Calculated properties

Formula & Space group & Method & Volume of the unit cell [Å³] & Number of formula units Z & Volume per atom [Å³] \\
\hline
Al$_{3}$In$_{3}$P$_{2}$N$_{3}$Sb & Pmm2 & r2SCAN & 219.9 & 1 & 18.33 \\